Simulation summary

Au2MoS4 in I-4 / r2SCAN+rVV10 / ΔHf: -0.21 eV atom⁻¹
BaRuZnH₆ in P312 / r2SCAN meta-GGA / ΔHf: -0.32 eV atom⁻¹
CaSnGe3O9 in C2 / DFT (PBEsol) / ΔHf: -1.98 eV atom⁻¹
Ni₃AlAg₂Cu₉ in Cm / r2SCAN meta-GGA / ΔHf: 0.05 eV atom⁻¹
Y₅Sc₃Sb₈ in R-3m / r2SCAN+rVV10 / ΔHf: -1.29 eV atom⁻¹
C₁₂H₁₄Cl₈N₂Sb₂ in P-1 / r2SCAN+rVV10 / ΔHf: -0.36 eV atom⁻¹
MgPd₆Sb₂ in C2/m / r2SCAN meta-GGA / ΔHf: -0.49 eV atom⁻¹
CsVN₂ in Fd-3m / HSE06 hybrid DFT / ΔHf: -0.80 eV atom⁻¹
CsNpSn2Br8 in P-1 / r2SCAN+rVV10 / ΔHf: -1.35 eV atom⁻¹
Sr₂ScAg₃Sn₄ in P-4m2 / r2SCAN meta-GGA / ΔHf: -0.47 eV atom⁻¹
Cu₂FeInSe₄ in I-42m / r2SCAN meta-GGA / ΔHf: -0.44 eV atom⁻¹
Ba₄AsS₂ in Cmcm / r2SCAN meta-GGA / ΔHf: -1.82 eV atom⁻¹
RbPdIrO₆ in P312 / r2SCAN meta-GGA / ΔHf: -0.76 eV atom⁻¹
TaPtSe4 in P-3m1 / r2SCAN+D3(BJ) / ΔHf: -0.65 eV atom⁻¹
Mg2Ni3Cu in R-3m / r2SCAN meta-GGA / ΔHf: -0.14 eV atom⁻¹
thio-LISICON Li₄GeS₄ / r2SCAN meta-GGA / ΔHf: -1.21 eV atom⁻¹